Calculated properties

r2SCAN with HSE06 band edges gives the Mg₅Ga₂/AlN (0001̄) metal-semiconductor junction (remark: this method failed its lab check) an electron barrier of 2.16 eV and a hole barrier of 3.45 eV.
r2SCAN+rVV10 with HSE06 band edges predicts that a Cd (0001)/Li₂SiO₃ (100) stack has an electron barrier of 3.42 eV.
r2SCAN with HSE06 band edges predicts that the ScNiGa₂/AlGaN₂ (101̄0) metal-semiconductor junction (remark: this method failed its lab check) has an electron barrier of 2.68 eV and a hole barrier of 1.51 eV.
r2SCAN+rVV10 with HSE06 band edges predicts that a film of ZrW₂ (111) on Ag₂SeO₄ (001) (remark: this method failed a lab check: a barrier's change between two metals on one substrate) has an electron barrier of 0.35 eV and a hole barrier of 1.68 eV.
r2SCAN+rVV10 with HSE06 band edges gives a film of Zr₂InN (0001) on Ba₃SiO₅ (110) (remark: this method failed a lab check: a barrier's change between two metals on one substrate) an electron barrier of 0.932 eV and a hole barrier of 4.01 eV.
r2SCAN+rVV10 with HSE06 band edges predicts that a film of Ag (100) on 4H SiC (101̄0) (remark: this method failed a lab check: a barrier's change between two metals on one substrate) has an electron barrier of 1.91 eV and a hole barrier of 1.23 eV.
r2SCAN+rVV10 with HSE06 band edges gives a film of CuSe₂ (010) on MgGeN₂ (010) (remark: this method failed a lab check: a barrier's change between two metals on one substrate) an electron barrier of 1.48 eV and a hole barrier of 2.69 eV.
r2SCAN+rVV10 with HSE06 band edges gives an Ag (111)/Li₂CO₃ (001) stack an electron barrier of 3.81 eV.